[r2SCAN with HSE06's opening] amorphous SiO₂/predominantly crystalline HfO₂ with an oxide layer of 75% aluminum and 25% calcium (remark: a learned potential made the glass): calculated bandgap (slab calculation) = 5.014 eV